Simulation summary

crystal & symmetry & method & result \\
\hline
Re3B & P6_322, hexagonal & r2SCAN meta-GGA & unit cell volume 102.9 Å³; number of atoms in the cell 8 \\
Ca3BaSi8 & R32, rhombohedral & HSE06 hybrid DFT & unit cell volume (hexagonal axes) 807.5 Å³; number of formula units Z 3 \\